First-principles data

[r2SCAN+U] NaFe2Mo2O8(OH)·H2O (Cm): electron DOS mass mde = 9.2 m_e, conduction band effective density of states Nc at 300 K = 7.1e+20 cm⁻³, gap to the next-higher conduction band in the same spin channel = 0.06 eV, hole effective mass = 19 m_e, valence band DOS mass = 20 m_e, effective valence band density of states (300 K) = 2.3e+21 cm⁻³
[DFT-r2SCAN] rhombohedral Hf4O (R-3): average Bader charge of Hf = 0.38 e, average Bader charge of O = -1.51 e
[DFT-r2SCAN] trigonal Nb6PbS8 (P-3): magnetic moment per atom = 0.00 μB per atom
[DFT-PBEsol] vacancy-ordered double perovskite Cs2TeCl6 (Fm-3m): GH = 6.18 GPa, isotropic Young's modulus in the Voigt–Reuss–Hill (VRH) scheme = 15.63 GPa, elastic constant C11 = 17.62 GPa, elastic constant C12 = 7.73 GPa, elastic constant C44 = 7.18 GPa
[DFT-PBEsol] In4BAs3Sb2 (Cm), +2% biaxial strain in the (001) plane, other dimensions held: computed band gap = 0.00 eV
[DFT-r2SCAN] rhombohedral Ba2Ni5Zn12 (R-3m): unscreened Drude plasma frequency ħω_p = 3.15 eV, minimum Drude plasma frequency over polarization directions = 2.95 eV, lowest volume plasmon energy Ep = 11.68 eV, plasmonic figure of merit −ε′/ε″ at 633 nm = 0.11, fraction of incident sunlight absorbed by an opaque specimen = 39 %, visible light transmittance of a 10 nm film = 25 %
[DFT-r2SCAN] trigonal Cd2Na14O9 (P-3): K/G = 1.87, speed of sound (longitudinal) = 5.54 km s⁻¹, sound velocity vT (shear mode) = 3.10 km s⁻¹, mean sound velocity vm = 3.45 km s⁻¹, characteristic Debye temperature Θ = 419 K, minimum lattice thermal conductivity κ_min = 1.1 W/(m K)
[DFT-r2SCAN] Ag6Zn2Ga3 (R-3m): imaginary dielectric function ε2 (interband only) at 0.5 eV = 119, imaginary dielectric function ε2 (interband only) at 0.75 eV = 77, imaginary dielectric function ε2 (interband only) at 1 eV = 51, imaginary dielectric function ε2 (interband only) at 1.25 eV = 33, imaginary dielectric function ε2 (interband only) at 1.5 eV = 17, imaginary dielectric function ε2 (interband only) at 2 eV = 11